Simulation summary

Compound; Symmetry; Functional; Result
monoclinic Ca3Ga2N4; C2/c; r2SCAN+rVV10; cell volume V (36 atoms) 486.4 Å³
tetragonal Ca2SbAu; I4/mmm; hybrid DFT (HSE06); "cell volume V 212.3 Å³; number of atoms in the cell 8"
tetragonal yttrium fluorosulfide; P4/nmm; hybrid DFT (HSE06); "cell volume V 115.9 Å³; number of atoms in the cell 6"
triclinic Cu5Co13O24; P1; r2SCAN+U; "cell volume V 399.4 Å³; number of atoms in the cell 42; volume per atom 9.510 Å³"
ScZrFeNi; P4mm; DFT (r2SCAN); "cell volume V 64.12 Å³; number of atoms in the cell 4; volume per atom 16.03 Å³"
Nb2ReB2; P4/mbm; DFT (PBEsol); "cell volume V 118.0 Å³; number of formula units Z 2"
Ca2SnS4; Cm; r2SCAN+rVV10; cell volume V (14 atoms) 335.6 Å³
cubic In2HfBr6; Fm-3m; DFT (r2SCAN); "cell volume V (Z = 4) 1175 Å³; volume per atom 32.63 Å³"
cubic NaCuH3; Pm-3m; DFT (PBE); "cell volume V 43.05 Å³; number of formula units Z 1"
rhombohedral NiSi8; R3m; DFT (r2SCAN); "cell volume V (hexagonal axes) 487.1 Å³; number of formula units Z 3; volume per atom 18.04 Å³"
monoclinic BaAl2ZrO6; P2_1/c; PET-OMat-S (machine-learned potential); "cell volume V 280.7 Å³; number of formula units Z 2"
trigonal LiMgFeF6; P-31c; DFT (r2SCAN); cell volume V (18 atoms) 186.1 Å³
TaN; Cmcm; PET-MAD-S 1.6 (machine-learned potential); "cell volume V 85.94 Å³; number of atoms in the cell 8; volume per atom 10.74 Å³"
monoclinic Sc6As2S; C2/m; optB88-vdW; "cell volume V (18 atoms) 365.7 Å³; volume per atom 20.32 Å³"
tetragonal Ti3NbPt2; P4/mmm; hybrid DFT (HSE06); "cell volume V 96.22 Å³; number of atoms in the cell 6"
cubic Zn4TeSe3; P-43m; MACE-MPA-0 (machine-learned potential); cell volume V (8 atoms) 202.1 Å³